Computed values

Calculations on CaSnMoO6 in P312 with DFT-PBE yield a conventional cell volume (Z = 1) of 123.8 Å³.
With DFT-PBEsol, we obtain for rock-salt NbC a cell volume (8 atoms) of 87.72 Å³.